{"formula": "rhombohedral TlDySe₂", "sg": "R-3m, no. 166", "xc": "PBEsol, with HSE06's band energies", "electron momentum relaxation time [fs]": 10, "mobility of electrons along the most favourable axis, calculated with full matrix elements [cm²/(V s)]": 22, "thermopower magnitude at an electron density of 10¹⁸ cm⁻³ from the same model [uV/K]": 570, "DOS effective mass m*_d of electrons with HSE06 band energies [m_e]": 2.74, "μ_n in the basal plane of a hexagonal, trigonal or tetragonal structure [cm²/(V s)]": 22, "electron weighted mobility μ_w (mobility × DOS mass^(3/2)) [cm²/(V s)]": 99}